Simulation summary

RuSi$_4$P$_4$ (P1, triclinic) by r²SCAN -> hole effective mass at 44° from the c axis 0.79 m0, effective mass of holes at 42° to the b-axis 1.4 m0, hole eff. mass (19° from bc-plane normal) 2.1 m0
amorphous Zn74Al18Sn8 oxide by r2SCAN+rVV10 (remark: a learned potential made the glass; this method failed its lab check; its conductivities tend to be low) -> Allen-Feldman thermal conductivity at 100 K 0.425 W/m·K, Allen-Feldman thermal conductivity at 150 K 0.550 W/m·K, Allen-Feldman thermal conductivity at 200 K 0.633 W/m·K, Allen-Feldman thermal conductivity at 250 K 0.690 W/m·K, Allen-Feldman thermal conductivity at 400 K 0.778 W/m·K, Allen-Feldman thermal conductivity at 500 K 0.805 W/m·K
MgTiRh$_4$Zn$_2$ (P4/mmm, tetragonal) by r²SCAN -> % change in a per 1% change in cell volume 0.31, percentage change in lattice constant c for a volume change of 1% 0.38
LaRhIn3 (Pnma) by r²SCAN -> DOS at the Fermi level 0.52 per eV per atom
PuCl2F (R3m) by r2SCAN+rVV10 -> hull distance 43 meV atom⁻¹, atomization energy per atom 4.84 eV atom⁻¹, calculated density 6.10 g/cm3
Ba$_2$Mg$_3$Ge$_4$ (C2/m, monoclinic) by r²SCAN -> average atomic basin volume of barium from Bader analysis 28.3 Å³, average atomic basin volume of magnesium from Bader analysis 8.0 Å³, average atomic basin volume of germanium from Bader analysis 36.9 Å³
P63/mmc Be(0001) on F-43m GaAs(111)A, fit 3 by r2SCAN+rVV10 (remark: this method failed a lab check: work of separation) -> W$_{sep}$ 1.29 J/m^2
Ag$_2$InBSe$_4$ (I$\bar{4}$, tetragonal), n-type carriers by HSE06 + spin-orbit coupling -> absolute Seebeck coefficient S(T = 300 K) at doping level N = 1e+18 cm⁻³ -238 uV/K, absolute Seebeck coefficient S(T = 300 K) at doping level N = 1e+19 cm⁻³ -85 uV/K, absolute Seebeck coefficient S(T = 300 K) at doping level N = 1e+20 cm⁻³ -23 uV/K
LaIrH$_6$ (R$\bar{3}$m, rhombohedral), under biaxial strain of -2.4% in the (11$\bar{2}$0) plane by r²SCAN -> strain energy 5.444 meV atom⁻¹, mean biaxial stress (tension positive) -3.986 GPa
AgZn$_5$Al (C2/c, monoclinic) by r²SCAN -> formation energy from the elements 0.06 eV atom⁻¹
SrY2Si3O10 (P-1), Li on Sr's site by r2SCAN with HSE06 band edges (remark: further charges may be stable) -> (0/-) acceptor level above the valence band 1.81 eV, (0/-) acceptor level below the conduction band 5.00 eV
Li$_8$BaAg$_4$ (I4/mmm, tetragonal) by r²SCAN -> real part of the relative permittivity at 633 nm -13, Im(ε) at 633 nm 5.1
AgSe$_3$ (I4/mmm, tetragonal) by r²SCAN -> unscreened intraband plasma energy 6.21 eV, smallest principal Drude plasma energy ħω_p 2.35 eV, lowest plasmon energy 18.69 eV, plasmonic quality factor −ε$_1$/ε$_2$ at 633 nm 0.35, solar-weighted absorptance of an optically thick sample 20 %
Ba$_2$CaCuNi$_2$F$_{14}$ (Cc, monoclinic) by HSE06 -> max abs(m) in Ni atomic spheres 1.66 μ_B, max abs(m) in Cu atomic spheres 1.24 μ_B, max abs(m) in F atomic spheres 0.12 μ_B
VCo (Cmmm, orthorhombic) by r²SCAN -> calculated bandgap 0.00 eV
Na$_3$PdIn$_3$O$_8$ (R$\bar{3}$m, rhombohedral) by r²SCAN -> hull distance 0.0 meV atom⁻¹, atomization energy per atom 4.11 eV atom⁻¹, calculated density 5.59 g/cm3
Ca$_4$Cr$_7$Al$_{51}$ (P$\bar{3}$m1, trigonal) by r²SCAN -> average atomic basin volume of calcium from Bader analysis 14.0 Å³, average atomic basin volume of chromium from Bader analysis 22.5 Å³, average atomic basin volume of aluminum from Bader analysis 16.0 Å³
Sc$_6$Al$_2$PO$_{11}$ (P1, triclinic), two solute atoms near each other by r²SCAN -> energy change ΔE on forming the pair from isolated defects -3.572 eV
In3AsS2 (Immm) by r²SCAN -> elastic modulus c$_{44}$ 29.1 GPa, elastic modulus c$_{55}$ 36.3 GPa, elastic modulus c$_{66}$ 26.9 GPa
ScPt2In (P4/mmm) by r²SCAN -> unscreened intraband plasma energy 5.13 eV, smallest principal Drude plasma energy ħω_p 1.82 eV, lowest plasmon energy 11.96 eV, plasmonic quality factor −ε$_1$/ε$_2$ at 633 nm 0.02, solar-weighted absorptance of an optically thick sample 42 %, daylight transmittance of a 10 nm film 22 %
SrCaZr$_2$O$_6$ (Cmmm, orthorhombic) by r²SCAN (remark: has imaginary modes; without LO-TO splitting) -> top zone-centre optical mode 767 1/cm
ZnNiGaO$_4$ (C2/c, monoclinic) by r2SCAN+U -> average Zn Bader charge 1.35 e, average Ni Bader charge 1.46 e, average Ga Bader charge 1.99 e, average O Bader charge -1.20 e
Sc$_5$GeTe$_4$ (I4/m, tetragonal) by r²SCAN -> occupation n_3d per Sc atom 1.9, DOS-weighted average of E − E$_F$ over occupied Sc 3d states -2.71 eV, occupation n_4s per Ge atom 1.4, DOS-weighted average of E − E$_F$ over occupied Ge 4s states -8.89 eV, occupation n_4p per Ge atom 3.5, DOS-weighted average of E − E$_F$ over occupied Ge 4p states -2.37 eV
Sr$_2$Mn$_2$O$_5$ (Pbam, orthorhombic) by HSE06 -> calculated bandgap 3.27 eV